First-principles data

Q: What does PBEsol+DMFT give for Co3RuNi4Si4 (Pm)?
A: The γ is 39.14 mJ/(mol K²).

Q: What does PBEsol+DMFT give for FeIr2Co (Pmmn) (-1% biaxial strain parallel to (001))?
A: The γ is 30.432 mJ/(mol K²).